Li3La2PuSe6 [C2/m] by DFT-HSE06 -> computed Eg^dir 2.45 eV
SrAg2SnSe2S2 [C2] by DFT-HSE06 -> computed Eg^dir 1.40 eV, computed SOC-corrected band gap 0.83 eV, computed minimum direct band gap with spin-orbit coupling 1.40 eV
RbS2AtO8 [C2/m] by DFT-r2SCAN -> computed Eg^dir 3.07 eV, computed SOC-corrected band gap 3.02 eV, computed minimum direct band gap with spin-orbit coupling 3.19 eV
KCrSnS4 [Pm] by DFT-HSE06 -> computed Eg^dir 2.36 eV, computed SOC-corrected band gap 2.03 eV
Sn3Se2S2 [C2/m] by DFT-HSE06 -> computed Eg^dir 1.35 eV, computed SOC-corrected band gap 0.93 eV, computed minimum direct band gap with spin-orbit coupling 1.33 eV
RbTaOI4 [C2] by DFT-HSE06 -> computed Eg^dir 1.79 eV, computed SOC-corrected band gap 1.65 eV, computed minimum direct band gap with spin-orbit coupling 1.65 eV
Sn2O3 [R-3] by GW (G0W0 from r2SCAN) -> computed Eg^dir 4.27 eV, spectral weight of the quasiparticle peak at the VBM 0.79, renormalisation factor Z at the conduction-band minimum 0.81, computed SOC-corrected band gap 3.99 eV, computed minimum direct band gap with spin-orbit coupling 4.25 eV
Ba4B2ON4 [Cmce] by DFT-HSE06 -> computed Eg^dir 4.21 eV, computed SOC-corrected band gap 4.00 eV